{"compound": "CaZn2Ti2O7", "space_group": "Imm2", "method": "r²SCAN", "remark": "signs depend on the cell's orientation", "second-order NLO tensor element d31 [pm/V]": -10.3, "second-order NLO tensor element d32 [pm/V]": -9.31, "second-order NLO tensor element d33 [pm/V]": 3.51}
{"compound": "ordered W0.5Mo0.5S2", "space_group": "Cmm2", "method": "r²SCAN", "remark": "signs depend on the cell's orientation", "second-order NLO tensor element d31 [pm/V]": 14.4, "second-order NLO tensor element d33 [pm/V]": -9.51, "second-order NLO tensor element d32 [pm/V]": -1.80}
{"compound": "CdZn4Se4S", "space_group": "Imm2", "method": "r²SCAN", "remark": "signs depend on the cell's orientation", "second-order NLO tensor element d31 [pm/V]": -22.1, "second-order NLO tensor element d32 [pm/V]": 21.7, "second-order NLO tensor element d33 [pm/V]": 0.04}
{"compound": "BaSrCaSeO6", "space_group": "F-43m", "method": "r²SCAN", "remark": "signs depend on the cell's orientation", "second-order NLO tensor element d14 [pm/V]": -0.53}
{"compound": "Mg3Te2Se", "space_group": "Cc", "method": "r²SCAN", "remark": "signs depend on the cell's orientation", "second-order NLO tensor element d33 [pm/V]": -8.80, "second-order NLO tensor element d12 [pm/V]": -6.05, "second-order NLO tensor element d11 [pm/V]": 6.05, "second-order NLO tensor element d32 [pm/V]": 4.32, "second-order NLO tensor element d31 [pm/V]": 4.25, "second-order NLO tensor element d13 [pm/V]": -0.04}
{"compound": "Ba5(BO3)3Br", "space_group": "C2221", "method": "r²SCAN", "remark": "signs depend on the cell's orientation", "second-order NLO tensor element d14 [pm/V]": 0.73}
{"compound": "orthorhombic KH2PO4", "method": "r²SCAN", "remark": "signs depend on the cell's orientation", "second-order NLO tensor element d32 [pm/V]": 0.49, "second-order NLO tensor element d31 [pm/V]": -0.29, "second-order NLO tensor element d33 [pm/V]": 0.02}
{"compound": "RbHSeO4", "space_group": "P1", "method": "r²SCAN", "remark": "signs depend on the cell's orientation", "second-order NLO tensor element d32 [pm/V]": 0.03, "second-order NLO tensor element d13 [pm/V]": 0.02, "second-order NLO tensor element d23 [pm/V]": -0.01, "second-order NLO tensor element d12 [pm/V]": 0.00}
{"compound": "Ca3Ti2O7", "space_group": "Imm2", "method": "r²SCAN", "remark": "signs depend on the cell's orientation", "second-order NLO tensor element d32 [pm/V]": 4.16, "second-order NLO tensor element d33 [pm/V]": 4.15, "second-order NLO tensor element d31 [pm/V]": 3.32}
{"compound": "Sr8PtSi2O14", "space_group": "C2", "method": "r²SCAN", "remark": "signs depend on the cell's orientation", "second-order NLO tensor element d22 [pm/V]": -1.55, "second-order NLO tensor element d16 [pm/V]": 0.64, "second-order NLO tensor element d23 [pm/V]": 0.32, "second-order NLO tensor element d14 [pm/V]": -0.04}
{"compound": "BiRhS", "space_group": "P213", "method": "r²SCAN", "remark": "signs depend on the cell's orientation", "second-order NLO tensor element d14 [pm/V]": -192}
{"compound": "Sr2MgAsP", "space_group": "Cmc21", "method": "r²SCAN", "remark": "signs depend on the cell's orientation", "second-order NLO tensor element d32 [pm/V]": -4.37, "second-order NLO tensor element d33 [pm/V]": 1.08, "second-order NLO tensor element d31 [pm/V]": -1.04}